DFT results

At the r²SCAN+SOC level, CsF2 in I4/mmm shows a cell volume (6 atoms) of 126.6 Å³ and a volume per atom of 21.10 Å³.
According to MACE-MPA-0 (machine-learned potential), YIn2Ga2P5 in Immm has a unit cell volume (20 atoms) of 396.4 Å³ and a volume per atom of 19.82 Å³.
According to HSE12, ordered Rb0.5Na0.5Ag2AuS2 in C2/m has a unit-cell volume (24 atoms) of 700.4 Å³ and a volume per atom of 29.18 Å³.
At the PET-OMAD-S (machine-learned potential) level, Ti2Nb4N3 in Cm shows a volume of the conventional unit cell of 230.1 Å³ and a number of formula units Z of 2.
According to PET-OMAD-S (machine-learned potential), ZrW5N6 in P-31m has a unit-cell volume of 123.2 Å³ and a number of formula units Z of 1.
According to PET-OMAD-S (machine-learned potential), K2PdC2 in P-3m1 has a unit cell volume of 117.0 Å³ and a number of atoms in the cell of 5.
At the HSE06 level, BeZn2SeTe2 in Imm2 shows a unit cell volume of 295.2 Å³, a number of atoms in the cell of 12 and a volume per atom of 24.60 Å³.
At the r²SCAN+rVV10 level, Ca3UAs4 in I4/mmm shows a unit cell volume of 402.2 Å³ and a number of formula units Z of 2.
At the PBE level, CaPb3 in Pm-3m shows a cell volume V of 122.0 Å³ and a number of formula units Z of 1.
According to PBEsol, V3Ge2Sn in Imm2 (remark: doubtful: it relaxed to a cell whose proportions differ from the given one's by over 8%) has a volume of the unit cell of 210.9 Å³, a number of atoms in the cell of 12 and a volume per atom of 17.57 Å³.
According to revTPSS, LiCo6P4 in P-6m2 has a volume of the unit cell (11 atoms) of 119.3 Å³ and a volume per atom of 10.85 Å³.
According to SevenNet-0 (machine-learned potential), L10 PdPt in P4/mmm has a unit cell volume (2 atoms) of 31.12 Å³.
At the HSE06 level, Ni2ZnSb in Fm-3m shows a conventional cell volume of 218.0 Å³ and a number of atoms in the cell of 16.
At the PBE level, RuS2 in Pnnm shows a volume of the unit cell of 93.33 Å³, a number of atoms in the cell of 6 and a volume per atom of 15.55 Å³.
According to r2SCAN, BaPbO2 in C2/c has a cell volume of 320.3 Å³, a number of formula units Z of 4 and a volume per atom of 20.02 Å³.
At the MACE-MPA-0 (machine-learned potential) level, FePt2Ni6 in C2/m shows a cell volume of 220.5 Å³ and a number of atoms in the cell of 18.
At the PET-OMat-S (machine-learned potential) level, Ni3PtAs8 in R-3 shows a cell volume (hexagonal axes, Z = 3) of 604.2 Å³ and a volume per atom of 16.78 Å³.
According to r2SCAN, NbZrMo4 in F-43m has a cell volume V of 424.1 Å³ and a number of formula units Z of 4.
According to r2SCAN, K5Nb12O32 in P2/m has a conventional cell volume of 738.9 Å³ and a number of formula units Z of 1.
At the r²SCAN+D3(BJ) level, CuGaP2Se6 in P-31c shows a cell volume V (Z = 2) of 444.5 Å³ and a volume per atom of 22.22 Å³.
At the PBEsol level, InGaSeTe in Cm shows a unit cell volume of 591.0 Å³ and a number of formula units Z of 6.
At the r2SCAN level, ZnAc2O4 in Cmce shows a unit cell volume (Z = 4) of 419.2 Å³.
At the r2SCAN level, MgLuCu2 in Fm-3m shows a unit-cell volume of 274.8 Å³, a number of atoms in the cell of 16 and a volume per atom of 17.17 Å³.
At the SevenNet-l3i5 (machine-learned potential) level, BaSrCa2O8 in C2/m (remark: doubtful: it relaxed to a cell whose proportions differ from the given one's by over 8%) shows a conventional cell volume of 357.6 Å³ and a number of formula units Z of 2.
At the r²SCAN+rVV10 level, CsTh2As2P in P-3m1 shows a cell volume V (6 atoms) of 191.3 Å³ and a volume per atom of 31.88 Å³.
At the optB88-vdW level, ReSSe in R3m shows a unit-cell volume (hexagonal axes, Z = 3) of 172.1 Å³.
At the PBEsol level, TaTiRu4Rh2Al4 in I4mm shows a unit-cell volume of 333.4 Å³ and a number of formula units Z of 2.
At the PET-OMAD-S (machine-learned potential) level, TiGe3O8 in C2/m shows a unit cell volume of 231.7 Å³, a number of formula units Z of 2 and a volume per atom of 9.655 Å³.
At the PBEsol level, In2Ga2As3Sb in Amm2 shows a cell volume V (16 atoms) of 429.7 Å³ and a volume per atom of 26.86 Å³.
According to PET-MAD-S 1.6 (machine-learned potential), La2CdS4 in I-42d has a unit-cell volume (28 atoms) of 668.5 Å³.
According to PET-OMat-S (machine-learned potential), beta-CuCNS in R3m has a conventional cell volume (hexagonal axes, Z = 3) of 210.2 Å³.
According to r2SCAN, ZnGeO3 in C2/c has a volume of the unit cell (40 atoms) of 416.8 Å³ and a volume per atom of 10.42 Å³.